DFT results

* AgCuSn2Se4 (#42): r2SCAN+rVV10 absorptive part of the interband relative permittivity at 3 eV 6.6, absorptive part of the interband relative permittivity at 5 eV 9.3
* SrHfN2 (P4/nmm), at 300 K: DFT-r2SCAN intragranular κ_lat along the a axis (grain size 100 nm) 5.4 W/mK, lattice thermal conductivity along the b axis within a single 100 nm grain 5.4 W/mK, κL ∥ c (within one 100 nm grain) 4.1 W/mK
* In1.75Ga5.25Te10 (R32), random alloy: DFT-HSE06 calculated VBM–CBM gap 1.65 eV
* HfNb4S8 (#194): DFT-r2SCAN convex hull distance ΔE_hull 0.0 meV atom⁻¹, cohesive energy per atom 5.75 eV per atom, D_calc 5.41 g/cm³, energy of formation including the spin-orbit interaction -1.460 eV per atom